First-principles data

We ran r2SCAN with HSE06 band edges on P on N's site in Li2CN2 in I4/mmm and found that its PL FWHM (300 K, electron capture, initial charge +1) is 0.65 eV.

When the point defect Mo_Ta in CsTa3O6(SeO3)2 in P-3m1 (2d site at (1/3, 2/3, 0.3)) is calculated with r2SCAN with HSE06 band edges (remark: further charges may be stable), the PL band width W(300 K) for hole capture by the -2 state is 0.52 eV.

When the point defect V_F in cotunnite-type calcium fluoride (Wyckoff 4c, x = 0.48, y = 0.25, z = 0.84) is calculated with r2SCAN with HSE06 band edges, the PL band width W(300 K) for hole capture by the 0 state is 0.79 eV.

We ran r2SCAN+rVV10 with HSE06 band edges on interstitial Cd in Cd7ZnTe8 in F-43m (remark: further charges may be stable) and found that its PL band width W(300 K) for hole capture by the 0 state is 0.29 eV.

When the point defect H_i in tin(II) oxide carbodiimide (Sn2O(CN2)) in Pccn is calculated with r2SCAN with HSE06 band edges, the PL FWHM (300 K, electron capture, initial charge 0) is 0.54 eV.

When the point defect Zr_Y in BaY2Te4 in Pnma (Wyckoff 4c, x = 0.08, y = 0.25, z = 0.9) is calculated with r2SCAN+rVV10 with HSE06 band edges (remark: further charges may be stable), the PL band width W(300 K) for hole capture by the 0 state is 0.23 eV.

When the point defect S_i in sulvanite (Cu3VS4) is calculated with r2SCAN with HSE06 band edges, the PL band width W(300 K) for hole capture by the -1 state is 0.19 eV.

We ran r2SCAN with HSE06 band edges on the point defect K_Ba in BaLa2Sc2O7 in P42/mnm and found that its PL FWHM (300 K, electron capture, initial charge 0) is 0.66 eV.

We ran r2SCAN+rVV10 with HSE06 band edges on Th on Sr's site in SrThBr6 in Pmma (remark: further charges may be stable) and found that its PL band width W(300 K) for hole capture by the +1 state is 0.40 eV.

When the point defect V_O in Ge3O4 in P42/mbc (8g (0.33, 0.83, 0.25)) is calculated with r2SCAN with HSE06 band edges (remark: further charges may be stable), the PL FWHM (300 K, electron capture, initial charge +1) is 0.58 eV.

We ran r2SCAN with HSE06 band edges on C on O's site in rutile GeO2 in P42/mnm (remark: further charges may be stable) and found that its PL band width W(300 K) for hole capture by the -1 state is 0.60 eV.

We ran r2SCAN with HSE06 band edges on the point defect V_O in zinc diselenite (ZnSe2O5) in Pbcn (8d site (0.2, 0.21, 0.16)) (remark: further charges may be stable) and found that its PL FWHM (300 K, electron capture, initial charge +1) is 0.57 eV.

We ran r2SCAN with HSE06 band edges on the point defect Mo_Dy in DyMoO4Cl in C2/m and found that its PL FWHM (300 K, electron capture, initial charge +1) is 0.56 eV.

We ran r2SCAN+rVV10 with HSE06 band edges on the point defect N_S in ordered SrSe0.25S0.75 in C2/m (Wyck. 4i, x/a = 0.25, y/b = 0, z/c = 0.75) (remark: further charges may be stable) and found that its PL FWHM (300 K, electron capture, initial charge 0) is 0.45 eV.

We ran r2SCAN with HSE06 band edges on the point defect Zn_i in zinc-blende ZnSe (remark: further charges may be stable) and found that its PL band width W(300 K) for hole capture by the 0 state is 0.29 eV.

When the point defect Al_Zn in Ba2ZnN2 in I4/mmm is calculated with r2SCAN with HSE06 band edges, the PL band width W(300 K) for hole capture by the 0 state is 0.44 eV.

We ran r2SCAN with HSE06 band edges on the point defect V_Te in ordered AgGaTe0.5S1.5 in C2 and found that its PL band width W(300 K) for hole capture by the -1 state is 0.27 eV.

We ran r2SCAN with HSE06 band edges on the point defect Vac_O in Ta9VO25 in I-4 (8g (0.18, 0.78, 0.01)) (remark: further charges may be stable) and found that its PL band width W(300 K) for hole capture by the +1 state is 0.75 eV.

We ran r2SCAN with HSE06 band edges on Si on N's site in Mg2PN3 in Cmc21 (site 8b at 0.14 0.2 0.55) and found that its PL band width W(300 K) for hole capture by the -1 state is 0.57 eV.

We ran r2SCAN with HSE06 band edges on S vacancy in SrLa2S2F4 in I4/mmm (remark: further charges may be stable) and found that its PL band width W(300 K) for hole capture by the +1 state is 0.45 eV.

When the point defect La_Th in thorium(IV) chloride (ThCl4) in I41/amd is calculated with r2SCAN+rVV10 with HSE06 band edges (remark: further charges may be stable), the PL FWHM (300 K, electron capture, initial charge 0) is 0.71 eV.

When the point defect Li_Be in wurtzite beryllia in P63mc is calculated with r2SCAN with HSE06 band edges (remark: further charges may be stable), the PL FWHM (300 K, electron capture, initial charge 0) is 0.91 eV.

We ran r2SCAN with HSE06 band edges on the point defect Nb_Ta in ordered LiTa0.25Nb0.75O3 in R3 (remark: further charges may be stable) and found that its PL FWHM (300 K, electron capture, initial charge +3) is 0.80 eV.

We ran r2SCAN with HSE06 band edges on the point defect Er_Ba in barium zirconium borate (BaZr(BO3)2) in R-3 and found that its PL band width W(300 K) for hole capture by the 0 state is 0.80 eV.